SrZnGeS4 [I-4] by r2SCAN => lowest optical phonon frequency at Γ (imaginary shown as negative) 87.89 cm^-1, mean electronic dielectric constant ε<sub>∞</sub> 4.945, directionally averaged long-wavelength refractive index 2.224, birefringence n<sub>∥</sub> − n<sub>⊥</sub> relative to the optic axis -0.073